Computed values

- Tl3RuBr2F6 (C2/m): r2SCAN volume of the conventional unit cell 595.2 Å³, number of atoms in the cell 24
- WRhNi2 (I4/mmm): r2SCAN cell volume V 99.99 Å³, number of formula units Z 2
- MnIrCoPb (Imm2): HSE06 conventional cell volume (8 atoms) 127.9 Å³
- Sn3Ge (C2/m): PBE cell volume V 419.4 Å³, number of formula units Z 4
- CsK2Cl3 (P-3m1): vdW-DF-cx volume of the unit cell (Z = 1) 207.0 Å³
- Cu2Al2W3MoO16 (P1): HSE06 unit cell volume 255.6 Å³, number of formula units Z 1
- Na9Cr5O10 (P-3m1): r2SCAN cell volume (Z = 1) 307.9 Å³
- Hf4InAl (P-6m2): r2SCAN unit cell volume 124.1 Å³, number of atoms in the cell 6
- Al4P3Sb (P-4m2): PBEsol cell volume 178.8 Å³, number of atoms in the cell 8
- KSr2InBr6 (R3): HSE06 conventional cell volume (hexagonal axes) 1188 Å³, number of formula units Z 3
- Fr2Pb3I8 (C2/m): r2SCAN+rVV10 volume of the conventional unit cell 1358 Å³, number of formula units Z 2, volume per atom 52.23 Å³
- AsSbSe3 (R3m): PBE+D3(BJ) volume of the conventional unit cell (hexagonal axes) 362.9 Å³, number of formula units Z 3
- PbZrO3 (Pm-3m): PBE conventional cell volume 73.36 Å³, number of atoms in the cell 5
- Sc2WTe5 (P1): r2SCAN+rVV10 unit cell volume 1818 Å³, number of formula units Z 8
- LiCa2NiN2 (Pmmm): r2SCAN cell volume 90.72 Å³, number of formula units Z 1
- CoNi2Si6 (Immm): GFN1-xTB (tight binding) cell volume V 259.2 Å³, number of formula units Z 2